{"compound": "YPb3", "space_group": "Pm-3m", "method": "PET-OMAD-S (machine-learned potential)", "lowest optical phonon at the zone centre (negative if imaginary) [cm⁻¹]": 65.86, "mean linear thermal expansion coefficient at 300 K [10⁻⁶/K]": 20.99, "mean Grüneisen parameter at 300 K": 2.278, "heat capacity at constant pressure at 300 K [J/(mol K)]": 103.00, "entropy at 298.15 K [J/(mol K)]": 216.88}
{"compound": "antiperovskite Ti3InN", "method": "PET-OMAD-S (machine-learned potential)", "lowest optical phonon at the zone centre (negative if imaginary) [cm⁻¹]": 172.4, "mean linear thermal expansion coefficient at 300 K [10⁻⁶/K]": 9.072, "mean Grüneisen parameter at 300 K": 1.600, "heat capacity at constant pressure at 300 K [J/(mol K)]": 108.95, "entropy at 298.15 K [J/(mol K)]": 131.30}
{"compound": "NaInO2", "space_group": "R-3m", "method": "DFT (PBEsol)", "lowest optical phonon at the zone centre (negative if imaginary) [cm⁻¹]": 147.3, "mean linear thermal expansion coefficient at 300 K [10⁻⁶/K]": 14.05, "thermal expansion coefficient across the c axis at 300 K [10⁻⁶/K]": 10.41, "thermal expansion coefficient along the c axis at 300 K [10⁻⁶/K]": 21.35, "mean Grüneisen parameter at 300 K": 1.450, "heat capacity at constant pressure at 300 K [J/(mol K)]": 85.64}
{"compound": "FeSi-type ruthenium monosilicide (RuSi)", "method": "DFT (PBEsol)", "lowest optical phonon at the zone centre (negative if imaginary) [cm⁻¹]": 163.4, "mean linear thermal expansion coefficient at 300 K [10⁻⁶/K]": 5.639, "mean Grüneisen parameter at 300 K": 1.418, "heat capacity at constant pressure at 300 K [J/(mol K)]": 43.18, "entropy at 298.15 K [J/(mol K)]": 44.80}
{"compound": "TaRuN", "space_group": "P4/nmm", "method": "DFT (PBEsol)", "lowest optical phonon at the zone centre (negative if imaginary) [cm⁻¹]": 69.87, "mean linear thermal expansion coefficient at 300 K [10⁻⁶/K]": 6.705, "mean Grüneisen parameter at 300 K": 2.153, "heat capacity at constant pressure at 300 K [J/(mol K)]": 64.02, "entropy at 298.15 K [J/(mol K)]": 81.03}
{"compound": "PtCuAl", "space_group": "Imm2", "method": "PET-OMAD-S (machine-learned potential)", "lowest optical phonon at the zone centre (negative if imaginary) [cm⁻¹]": 122.5, "mean linear thermal expansion coefficient at 300 K [10⁻⁶/K]": 13.16, "mean Grüneisen parameter at 300 K": 2.359, "heat capacity at constant pressure at 300 K [J/(mol K)]": 71.58, "entropy at 298.15 K [J/(mol K)]": 99.00}
{"compound": "YAg2", "space_group": "I4/mmm", "method": "DFT (PBEsol)", "lowest optical phonon at the zone centre (negative if imaginary) [cm⁻¹]": 108.9, "mean linear thermal expansion coefficient at 300 K [10⁻⁶/K]": 14.60, "thermal expansion coefficient across the c axis at 300 K [10⁻⁶/K]": 15.87, "thermal expansion coefficient along the c axis at 300 K [10⁻⁶/K]": 12.07, "mean Grüneisen parameter at 300 K": 1.919, "heat capacity at constant pressure at 300 K [J/(mol K)]": 75.60}
{"compound": "Al3PSb2", "space_group": "I-4m2", "method": "PET-OMAD-S (machine-learned potential)", "lowest optical phonon at the zone centre (negative if imaginary) [cm⁻¹]": 60.60, "mean linear thermal expansion coefficient at 300 K [10⁻⁶/K]": 4.151, "mean Grüneisen parameter at 300 K": 0.523, "heat capacity at constant pressure at 300 K [J/(mol K)]": 133.68, "entropy at 298.15 K [J/(mol K)]": 177.72}